DFT results

crystal, symmetry, functional, EFG tensor eigenvalue Vzz for Si [×10²¹ V/m²], (Vxx − Vyy)/Vzz at the Si site
monoclinic Y2SiS5, #14, r²SCAN, -2.22, 0.83